Calculated properties

r2SCAN+U gives the lithium nickel oxide Li8Ni19O27 (space group R3m) a cell volume V (hexagonal axes, 162 atoms) of 1419 Å³. MACE-MPA-0 (machine-learned potential) gives In2SeS (space group Pmn21) a volume of the conventional unit cell of 215.7 Å³ and a number of formula units Z of 2. vdW-DF3-opt1 predicts that SrZnO2 (strontium zinc oxide) (space group Cmcm) has a unit-cell volume of 217.9 Å³ and a number of atoms in the cell of 16. HSEsol gives CsIO3 (space group R3m) a unit cell volume (hexagonal axes, Z = 3) of 294.1 Å³. BEEF-vdW predicts that lacunar spinel Mo4GaS8 (space group F-43m) has a volume of the unit cell (52 atoms) of 958.4 Å³. DFT-r2SCAN gives the tungsten silicide WSi (space group P213) a conventional cell volume (8 atoms) of 114.8 Å³ and a volume per atom of 14.35 Å³. DFT-PBEsol gives CdSiCO (space group P3m1) a cell volume (4 atoms) of 55.47 Å³ and a volume per atom of 13.87 Å³. SevenNet-l3i5 (machine-learned potential) predicts that ilmenite-type SnMnO3 (space group R-3) (remark: not the ground state) has a unit cell volume (hexagonal axes, 30 atoms) of 377.1 Å³.